Ag2 Cd1 Gd2 [P4/mbm] by r2SCAN meta-GGA => volume of the conventional unit cell 244.5 Å³, number of formula units Z 2